Calculated properties

Q: What does r2SCAN+rVV10 give for Fd-3m ZnGa2O4(110) on Fm-3m LiH(100)?
A: The work of separation is 1.29 J/m², the shortest distance across is 1.63 Å and the interface dipole is 1.79 eV.

Task: estimate the evGW0@r2SCAN result for GeSi5N8 in I-4.
Answer: calculated band gap 5.81 eV

Q: What does DFT-PBEsol give for Cu3TaS2Te2 in Cmm2 (at 6 GPa)?
A: The lowest optical phonon at the zone centre (negative if imaginary) is 61.85 cm⁻¹.

Task: estimate the DFT-r2SCAN result for MnCo2ZnN in P4/mmm.
Answer: log moment slope with log volume 1.04 and hydrostatic bulk modulus 178 GPa